{"formula": "WTeSe", "sg": "P63mc", "xc": "r2SCAN+D4", "unit-cell volume [Å³]": 139.0, "number of formula units Z": 2}
{"formula": "tetragonal V5Ru3", "sg": "P4/mmm", "xc": "DFT (r2SCAN)", "volume of the conventional unit cell (Z = 1) [Å³]": 105.9, "volume per atom [Å³]": 13.23}
{"formula": "monoclinic Al3GaS4Te2", "sg": "Cm", "xc": "PET-OMAD-S (machine-learned potential)", "unit cell volume (20 atoms) [Å³]": 499.3}
{"formula": "tetragonal ScAg2", "sg": "I4/mmm", "xc": "DFT (r2SCAN)", "volume of the unit cell (Z = 2) [Å³]": 111.6}
{"formula": "beta1-NiZn", "sg": "P4/mmm", "xc": "DFT (r2SCAN)", "cell volume V (2 atoms) [Å³]": 23.25, "volume per atom [Å³]": 11.62}
{"formula": "monoclinic LiZnBeAlS4", "sg": "Pc", "xc": "DFT (r2SCAN)", "cell volume (16 atoms) [Å³]": 290.9}
{"formula": "trigonal Hg6SeS2Te3", "sg": "P31m", "xc": "DFT-PBEsol", "volume of the unit cell (Z = 1) [Å³]": 364.9}
{"formula": "rhombohedral BiNiO3", "sg": "R3c", "xc": "SevenNet-l3i5 (machine-learned potential)", "remark": "doubtful: it relaxed to a cell whose proportions differ from the given one's by over 8%", "volume of the unit cell (hexagonal axes) [Å³]": 383.8, "number of atoms in the cell": 30, "volume per atom [Å³]": 12.79}